First-principles data

[r2SCAN+rVV10] C8H6O4S2W [#2]: electric field gradient (EFG) V_zz at tungsten nuclei = 25.3 ×10²¹ V/m², electric field gradient asymmetry η at the tungsten nucleus = 0.54